Computed values

YCoIn (C2/m, no. 12) | r²SCAN (remark: metallic, and in good metals electrons carry most of the heat) | bulk/shear modulus ratio: 2.21 | longitudinal sound velocity: 4.28 km/s | v_t: 2.27 km/s | average elastic wave velocity v_m: 2.54 km/s | T_D: 273 K | κ_min: 0.64 W/mK
CaNi2O4 (P2/c, no. 13) | r2SCAN+U | bulk/shear modulus ratio: 2.37 | longitudinal sound velocity: 6.78 km/s | v_t: 3.52 km/s | average elastic wave velocity v_m: 3.94 km/s | T_D: 525 K | κ_min: 1.5 W/mK
Ag4CoF7 (P-1, no. 2) | r2SCAN+U | bulk/shear modulus ratio: 4.12 | longitudinal sound velocity: 3.21 km/s | v_t: 1.37 km/s | average elastic wave velocity v_m: 1.55 km/s | T_D: 193 K | κ_min: 0.58 W/mK
Ag3CrF7 (Cm) | r2SCAN+U | bulk/shear modulus ratio: 4.17 | longitudinal sound velocity: 3.74 km/s | v_t: 1.59 km/s | average elastic wave velocity v_m: 1.80 km/s | T_D: 225 K | κ_min: 0.68 W/mK
YMg2CBi (P4/mmm, no. 123) | r²SCAN (remark: metallic, and in good metals electrons carry most of the heat) | bulk/shear modulus ratio: 1.25 | longitudinal sound velocity: 5.23 km/s | v_t: 3.26 km/s | average elastic wave velocity v_m: 3.59 km/s | T_D: 392 K | κ_min: 0.88 W/mK
Zr6Zn6N (Fd-3m, no. 227) | r²SCAN (remark: metallic, and in good metals electrons carry most of the heat) | bulk/shear modulus ratio: 1.87 | longitudinal sound velocity: 5.35 km/s | v_t: 2.99 km/s | average elastic wave velocity v_m: 3.33 km/s | T_D: 388 K | κ_min: 0.96 W/mK
MnInCr4Se8 (F-43m) | r²SCAN (remark: metallic, and in good metals electrons carry most of the heat) | bulk/shear modulus ratio: 2.97 | longitudinal sound velocity: 4.32 km/s | v_t: 2.08 km/s | average elastic wave velocity v_m: 2.34 km/s | T_D: 247 K | κ_min: 0.59 W/mK
Rb2Zn(H2P2O7)2·2H2O (P-1, no. 2) | r²SCAN | bulk/shear modulus ratio: 1.90 | longitudinal sound velocity: 3.80 km/s | v_t: 2.11 km/s | average elastic wave velocity v_m: 2.35 km/s | T_D: 306 K | κ_min: 0.85 W/mK
Ca3Zn2In (Cmmm) | r²SCAN (remark: metallic, and in good metals electrons carry most of the heat) | bulk/shear modulus ratio: 1.60 | longitudinal sound velocity: 4.15 km/s | v_t: 2.43 km/s | average elastic wave velocity v_m: 2.69 km/s | T_D: 271 K | κ_min: 0.57 W/mK
Ni6PdO8 (Fm-3m) | r2SCAN+U | bulk/shear modulus ratio: 2.00 | longitudinal sound velocity: 6.74 km/s | v_t: 3.69 km/s | average elastic wave velocity v_m: 4.12 km/s | T_D: 572 K | κ_min: 1.7 W/mK
Sr3PdIn3Ge2 (P-62m, no. 189) | r²SCAN (remark: metallic, and in good metals electrons carry most of the heat) | bulk/shear modulus ratio: 1.51 | longitudinal sound velocity: 3.95 km/s | v_t: 2.34 km/s | average elastic wave velocity v_m: 2.60 km/s | T_D: 262 K | κ_min: 0.55 W/mK
Zr4O (Cmce, no. 64) | r²SCAN (remark: metallic, and in good metals electrons carry most of the heat) | bulk/shear modulus ratio: 2.11 | longitudinal sound velocity: 5.54 km/s | v_t: 2.98 km/s | average elastic wave velocity v_m: 3.33 km/s | T_D: 370 K | κ_min: 0.89 W/mK
GdRh2 (Fd-3m) | r²SCAN (remark: metallic, and in good metals electrons carry most of the heat) | bulk/shear modulus ratio: 2.63 | longitudinal sound velocity: 4.66 km/s | v_t: 2.34 km/s | average elastic wave velocity v_m: 2.62 km/s | T_D: 299 K | κ_min: 0.76 W/mK
LaB3O6 (P21/c) | r²SCAN | bulk/shear modulus ratio: 1.63 | longitudinal sound velocity: 8.25 km/s | v_t: 4.80 km/s | average elastic wave velocity v_m: 5.32 km/s | T_D: 759 K | κ_min: 2.3 W/mK
C4H9ClO2S (P2_1/c, no. 14) | r2SCAN+rVV10 | bulk/shear modulus ratio: 2.32 | longitudinal sound velocity: 3.69 km/s | v_t: 1.93 km/s | average elastic wave velocity v_m: 2.16 km/s | T_D: 299 K | κ_min: 0.91 W/mK
zircon-type NbBO4 | r²SCAN | bulk/shear modulus ratio: 1.77 | longitudinal sound velocity: 9.68 km/s | v_t: 5.49 km/s | average elastic wave velocity v_m: 6.11 km/s | T_D: 878 K | κ_min: 2.7 W/mK
CaRuIrAs2 (I-4m2, no. 119) | r²SCAN (remark: metallic, and in good metals electrons carry most of the heat) | bulk/shear modulus ratio: 3.54 | longitudinal sound velocity: 3.70 km/s | v_t: 1.68 km/s | average elastic wave velocity v_m: 1.89 km/s | T_D: 212 K | κ_min: 0.56 W/mK
ordered MoSe1.5S0.5 (P-6m2, no. 187) | r2SCAN+rVV10 | bulk/shear modulus ratio: 1.44 | longitudinal sound velocity: 3.96 km/s | v_t: 2.38 km/s | average elastic wave velocity v_m: 2.63 km/s | T_D: 288 K | κ_min: 0.66 W/mK
Ni3TiSb2(PO4)6 (R3, no. 146) | r2SCAN+U | bulk/shear modulus ratio: 2.16 | longitudinal sound velocity: 6.52 km/s | v_t: 3.49 km/s | average elastic wave velocity v_m: 3.90 km/s | T_D: 500 K | κ_min: 1.4 W/mK
MgRu2Ga2 (P4/mbm, no. 127) | r²SCAN (remark: metallic, and in good metals electrons carry most of the heat) | bulk/shear modulus ratio: 2.05 | longitudinal sound velocity: 5.74 km/s | v_t: 3.12 km/s | average elastic wave velocity v_m: 3.48 km/s | T_D: 424 K | κ_min: 1.1 W/mK
WMo3Te6Se2 (P-6m2) | r2SCAN+rVV10 | bulk/shear modulus ratio: 1.34 | longitudinal sound velocity: 3.27 km/s | v_t: 2.00 km/s | average elastic wave velocity v_m: 2.21 km/s | T_D: 227 K | κ_min: 0.48 W/mK
Zr2RhGa8 (P4/mmm, no. 123) | r²SCAN (remark: metallic, and in good metals electrons carry most of the heat) | bulk/shear modulus ratio: 2.32 | longitudinal sound velocity: 4.85 km/s | v_t: 2.54 km/s | average elastic wave velocity v_m: 2.84 km/s | T_D: 329 K | κ_min: 0.84 W/mK
Ca2Ni4GeSi3 (P-4m2) | r²SCAN (remark: metallic, and in good metals electrons carry most of the heat) | bulk/shear modulus ratio: 2.10 | longitudinal sound velocity: 6.10 km/s | v_t: 3.29 km/s | average elastic wave velocity v_m: 3.67 km/s | T_D: 441 K | κ_min: 1.1 W/mK
ordered Hg0.5Cd0.5Te (P-4m2, no. 115) | r2SCAN+rVV10 | bulk/shear modulus ratio: 3.19 | longitudinal sound velocity: 2.99 km/s | v_t: 1.41 km/s | average elastic wave velocity v_m: 1.58 km/s | T_D: 144 K | κ_min: 0.30 W/mK